First-principles data

| formula | space group | system | method | remark | result |
|---|---|---|---|---|---|
| K3Ca2WO6 | C2/m | - | r2SCAN+U | - | shortest W–O distance 1.95 Å; shortest Ca–O distance 2.33 Å; shortest K–O distance 2.64 Å |
| strontium oxide (100) (Fm3̄m) on KLaO₂(101̄4) (R3̄m), lattice match 2 | - | - | r2SCAN+rVV10 with HSE06 band edges | - | valence band offset (SrO relative to KLaO₂) 0.373 eV; conduction band offset (SrO relative to KLaO₂) 0.0178 eV |
| In3Ga2AlAs6 | Pm | - | DFT-HSE06 | - | theoretical maximum gap around the Fermi energy 0.655 eV; theoretical E_LUMO − E_HOMO 0.655 eV |
| Ti5WRh4 | P4/mmm | - | DFT-r2SCAN | - | average Bader charge of Ti 1.39 e; average Bader charge of W -1.22 e; average Bader charge of Rh -1.44 e |
| RbMgPuTe3 | P21/m | - | r2SCAN+rVV10 | - | energy above the ground-state hull 24 meV per atom; crystal binding energy relative to isolated atoms 3.60 eV/atom; ρ 5.38 g/cm3; E_form (SOC) -1.267 eV/atom |
| Ca₂CuGe₂ | #12 | (0 1 0)-oriented surface, 6.5 Å film | DFT-PBEsol | - | theoretical VBM–CBM gap 0.00 eV |
| BaCuSb | #194 | - | r2SCAN+rVV10 | - | ε_2 at 3 eV excluding the intraband (Drude) term 8.1; ε_2 at 5 eV excluding the intraband (Drude) term 8.2 |
| TlBr₂ | #52 | - | DFT-HSE06 | - | high-frequency dielectric constant ε_∞ 4.13; index of refraction 2.03; birefringence Δn 0.068; reflectivity below the band gap 0.116; high-frequency polarizability α_∞ 12.9 Å³ per formula unit |
| hexagonal Mn₃Ge | - | V_Mn⁰, Mn-rich | DFT-r2SCAN | - | formation energy 0.62 eV |
| CrIr5 | Amm2 | (110) surface, 4.6 Å film | DFT-PBEsol | doubtful | workfunction 5.26 eV |
| TiRhPdCu | #47 | - | DFT-r2SCAN | - | EPC constant λ 0.09; share of the total EPC constant due to the three lowest-frequency phonon branches 21 %; superconducting T_c 0.00 K; anisotropic superconducting transition temperature 0.00 K; phonon-enhanced Sommerfeld coefficient 1.9 mJ/(K² mol of formula units); spin-summed density of states at the Fermi energy 0.19 per eV per atom |
| MnPd2Au | P4/mmm | - | DFT-PBEsol | - | plasma frequency of the majority-spin carriers 4.6 eV; Fermi-level DOS of majority-spin electrons 0.20 per eV per atom; electron-phonon coupling strength in the majority-spin channel 0.11; electron–phonon transport coupling constant λ_tr for majority-spin carriers 0.09; plasma frequency of the minority-spin carriers 2.3 eV; Fermi-level DOS of minority-spin electrons 0.12 per eV per atom |
| La₄Ag₃Au | #123 | at 1 GPa | DFT-r2SCAN | - | lattice parameter a 3.790 Å; c-axis length 15.07 Å; ρ 8.253 g/cm3; average nearest-neighbor distance 3.257 Å; min. Au–1NN distance 3.239 Å; longest Au–X distance (X = first-shell neighbor) 3.239 Å |
| Y4Cu6MnS10 | P-1 | - | DFT-r2SCAN | - | shear modulus 40.0 GPa; tensile modulus 104 GPa; Poisson's coefficient ν 0.31; ρ 4.93 g/cm3; bulk modulus of elasticity 88.6 GPa; universal elastic anisotropy (A_U) 0.24 |
| Sr4AsPCl2 | P2/m | - | r2SCAN+rVV10 | - | average Bader charge of Sr 1.46 e; average Bader charge of As -2.00 e; average Bader charge of P -2.04 e; average Bader charge of Cl -0.91 e |
| LaMgAuP2 | P3m1 | - | r2SCAN + spin-orbit coupling | The undoped crystal's own electrons and holes change the coefficient by 10 μV/K or more up to 10¹⁸ per cm³ at 600 K and up to 10¹⁹ at 900 K, and the second set's often at heavier doping and lower temperature too. Those values hang on the gap, and on giving electrons and holes the same relaxation time. r2SCAN usually makes a gap too narrow. HSE06 gives these bands a gap of 0.81 eV | a-axis electrical conductivity per relaxation time σ/τ of the undoped material at room temperature 4.9e-05 ×10¹⁸ per Ω m s; a-axis electrical conductivity per relaxation time σ/τ of the undoped material at 600 K 0.034 ×10¹⁸ per Ω m s; a-axis electrical conductivity per relaxation time σ/τ of the undoped material at 900 K 0.40 ×10¹⁸ per Ω m s; undoped electrical conductivity over relaxation time along the c axis at room temperature 4.9e-05 ×10¹⁸ per Ω m s; undoped electrical conductivity over relaxation time along the c axis at 600 K 0.031 ×10¹⁸ per Ω m s; undoped electrical conductivity over relaxation time along the c axis at 900 K 0.33 ×10¹⁸ per Ω m s |